| Formula | Space group | Theory | Remark | Result |
|---|---|---|---|---|
| SnS$_2$ | I$\bar{4}$2d | DFT-r2SCAN | - | unit cell volume (12 atoms) 347.3 Å³ |
| VZrC$_2$ | P4/mmm | DFT-r2SCAN | - | cell volume V (4 atoms) 44.38 Å³; volume per atom 11.09 Å³ |
| AlIn3N4 | Amm2 | GFN1-xTB (tight binding) | - | cell volume V (16 atoms) 268.5 Å³ |
| thortveitite (Sc$_2$Si$_2$O$_7$) | - | DFT-PBE | - | conventional cell volume 259.2 Å³; number of formula units Z 2 |
| InTaO4 | F-43m | r2SCAN+D3(BJ)-ATM | - | unit-cell volume 703.6 Å³; number of formula units Z 4 |
| Sr2TeI2 | C2/m | rev-vdW-DF2 | - | volume of the unit cell (Z = 2) 416.9 Å³ |
| CuAg$_4$ | Fmmm | DFT-r2SCAN | - | volume of the conventional unit cell (20 atoms) 322.7 Å³ |
| Tl4In2Cr3Ti3Se16 | P-1 | DFT-r2SCAN | - | unit-cell volume 758.5 Å³; number of formula units Z 1; volume per atom 27.09 Å³ |
| MnSr$_2$O$_3$ | Immm | DFT-r2SCAN | - | unit-cell volume 176.7 Å³; number of formula units Z 2 |
| NpSe$_3$ | P2$_1$/m | r2SCAN+rVV10 | - | unit cell volume (8 atoms) 216.6 Å³ |
| CaYO$_4$ | Cm | DFT-r2SCAN | - | unit cell volume 166.9 Å³; number of formula units Z 2; volume per atom 13.91 Å³ |
| cubic Heusler GaMn$_3$ | - | PET-OMat-S (machine-learned potential) | not the ground state | unit cell volume 192.9 Å³; number of atoms in the cell 16 |